{"formula": "TaRuAs", "sg": "F-43m", "xc": "PET-OMat-S (machine-learned potential)", "volume of the unit cell (12 atoms) [Å³]": 213.5}
{"formula": "tetragonal CoIr", "sg": "P4/mmm, no. 123", "xc": "DFT-PBEsol", "volume of the unit cell [Å³]": 24.32, "number of formula units Z": 1}
{"formula": "rhombohedral AgIn", "sg": "R-3m, no. 166", "xc": "DFT-PBEsol", "volume of the unit cell (hexagonal axes) [Å³]": 120.2, "number of formula units Z": 3}
{"formula": "Ca2InTaO6", "sg": "P21/c", "xc": "DFT-r2SCAN", "volume of the unit cell [Å³]": 249.6, "number of formula units Z": 2, "volume per atom [Å³]": 12.48}
{"formula": "HfTi2Sn", "sg": "Pmmm", "xc": "DFT-PBEsol", "volume of the unit cell [Å³]": 74.81, "number of formula units Z": 1}
{"formula": "tetragonal Mn2FeGeN", "sg": "I4/mcm, no. 140", "xc": "PET-OMat-S (machine-learned potential)", "volume of the unit cell [Å³]": 216.2, "number of atoms in the cell": 20}
{"formula": "tetragonal RhCu8", "sg": "I4/mmm, no. 139", "xc": "DFT-r2SCAN", "volume of the unit cell (18 atoms) [Å³]": 211.5}
{"formula": "hexagonal Ta2Mn3Au", "sg": "P6_3/mmc, no. 194", "xc": "DFT-HSE06", "volume of the unit cell (Z = 2) [Å³]": 167.5, "volume per atom [Å³]": 13.96}
{"formula": "Zn3Ru", "sg": "P63/mmc", "xc": "WC", "volume of the unit cell (Z = 2) [Å³]": 105.3}
{"formula": "orthorhombic Ti2VSi3", "sg": "Amm2, no. 38", "xc": "DFT (LDA)", "volume of the unit cell (Z = 2) [Å³]": 160.0}
{"formula": "monoclinic Na3Rh2NpS6", "sg": "C2/m, no. 12", "xc": "DFT-r2SCAN", "volume of the unit cell [Å³]": 461.0, "number of atoms in the cell": 24, "volume per atom [Å³]": 19.21}
{"formula": "rhombohedral InB4AsSb4", "sg": "R3m, no. 160", "xc": "AM05", "volume of the unit cell (hexagonal axes) [Å³]": 607.4, "number of atoms in the cell": 30, "volume per atom [Å³]": 20.25}
{"formula": "In2AlN2Sb", "sg": "P-3m1", "xc": "PET-OMat-S (machine-learned potential)", "volume of the unit cell (Z = 1) [Å³]": 95.04, "volume per atom [Å³]": 15.84}
{"formula": "popovite (Cu5O2(AsO4)2)", "xc": "DFT-r2SCAN", "volume of the unit cell (Z = 1) [Å³]": 196.2}
{"formula": "ferruccite (NaBF4)", "xc": "rVV10", "volume of the unit cell [Å³]": 283.0, "number of atoms in the cell": 24, "volume per atom [Å³]": 11.79}
{"formula": "tetragonal Ca2SeS", "sg": "P-4m2, no. 115", "xc": "r²SCAN+rVV10", "volume of the unit cell [Å³]": 130.8, "number of formula units Z": 1}
{"formula": "monoclinic AsTe2", "sg": "C2/m, no. 12", "xc": "rVV10", "volume of the unit cell (12 atoms) [Å³]": 371.6, "volume per atom [Å³]": 30.96}
{"formula": "TaSb2N3", "sg": "P4/mmm", "xc": "MS1", "volume of the unit cell (Z = 1) [Å³]": 86.08}
{"formula": "hexagonal Sc3CoAl3Ge2", "sg": "P-62m, no. 189", "xc": "SCAN+rVV10", "volume of the unit cell (9 atoms) [Å³]": 149.1, "volume per atom [Å³]": 16.57}
{"formula": "orthorhombic SrZn4Ge2", "sg": "Cmmm, no. 65", "xc": "DFT-r2SCAN", "volume of the unit cell (Z = 2) [Å³]": 260.5, "volume per atom [Å³]": 18.61}
{"formula": "trigonal Y2PtO5", "sg": "P3m1, no. 156", "xc": "DFT-r2SCAN", "volume of the unit cell [Å³]": 413.4, "number of atoms in the cell": 32}
{"formula": "zincblende SnGe", "xc": "GFN1-xTB (tight binding)", "volume of the unit cell [Å³]": 226.2, "number of formula units Z": 4}
{"formula": "PtAu", "sg": "Pm-3m", "xc": "DFT-r2SCAN", "volume of the unit cell (Z = 1) [Å³]": 32.89}
{"formula": "orthorhombic CrNiP2", "sg": "Pmc2_1, no. 26", "xc": "DFT-r2SCAN", "volume of the unit cell (8 atoms) [Å³]": 98.32}
{"formula": "triclinic C15H11Cl2NOS", "sg": "P-1, no. 2", "xc": "r²SCAN+rVV10", "volume of the unit cell [Å³]": 661.5, "number of formula units Z": 2}
{"formula": "cubic YAl2", "sg": "Fd-3m, no. 227", "xc": "DFT-PBE", "volume of the unit cell (24 atoms) [Å³]": 488.1}
{"formula": "monoclinic Nb2Te2Se", "sg": "P2_1/m, no. 11", "xc": "DFT-r2SCAN", "volume of the unit cell (10 atoms) [Å³]": 236.5}
{"formula": "hexagonal Ho2Fe6BC3", "sg": "P-6m2, no. 187", "xc": "DFT-r2SCAN", "remark": "doubtful: it relaxed to a cell whose proportions differ from the given one's by over 8%", "volume of the unit cell (Z = 1) [Å³]": 126.1}
{"formula": "tetragonal BaZnTiSe4", "sg": "P4/nbm, no. 125", "xc": "r²SCAN+SOC", "volume of the unit cell (14 atoms) [Å³]": 417.7}
{"formula": "monoclinic Mo2As3", "sg": "C2/m, no. 12", "xc": "DFT-r2SCAN", "volume of the unit cell [Å³]": 348.8, "number of atoms in the cell": 20}
{"formula": "orthorhombic Ta2WB4", "sg": "Immm, no. 71", "xc": "SevenNet-l3i5 (machine-learned potential)", "volume of the unit cell [Å³]": 143.3, "number of formula units Z": 2}
{"formula": "tetragonal Hf3VCN3", "sg": "I4mm, no. 107", "xc": "DFT-PBE", "remark": "doubtful", "volume of the unit cell [Å³]": 181.1, "number of atoms in the cell": 16}